Simulation summary

compound; symmetry; theory; remark; result
Li2Ac3OsO9 (lithium actinium osmium oxide); P-3m1; r2SCAN; -; unit cell volume (15 atoms) 188.7 Å³
YInTa2O8 (yttrium indium tantalum oxide); P2; SevenNet-0 (machine-learned potential); -; unit cell volume (12 atoms) 154.9 Å³
LiSbTe; F-43m; LDA; -; "unit-cell volume 288.2 Å³; number of formula units Z 4"
zinc tin nitride; P3m1; PBEsol; -; cell volume (4 atoms) 54.10 Å³
titanium monosilicide; Cmmm; PET-OMat-S (machine-learned potential); -; "conventional cell volume 58.50 Å³; number of formula units Z 2; volume per atom 14.62 Å³"
orthorhombic ruthenium diboride; -; PBEsol; -; unit cell volume (6 atoms) 53.07 Å³
Rb2Ca9Se9 (rubidium calcium selenide); P4/nmm; r2SCAN; -; unit-cell volume (40 atoms) 1246 Å³
Cs3RbAu4; Pm-3m; r²SCAN-L; -; "unit-cell volume 380.3 Å³; number of formula units Z 1"
Nb6BiSb (niobium bismuth antimonide); Pm-3; r2SCAN; -; "volume of the conventional unit cell 150.2 Å³; number of formula units Z 1"
Zr2PbGeS6Se2; Cm; LDA; -; "unit-cell volume 519.3 Å³; number of atoms in the cell 24"
AgAl27Sn14Te14 (silver aluminum tin telluride); P1; HSEsol; -; "unit-cell volume (56 atoms) 1651 Å³; volume per atom 29.49 Å³"
nickel(II) chloride; C2/m; LDA; not the ground state; unit cell volume (Z = 2) 108.1 Å³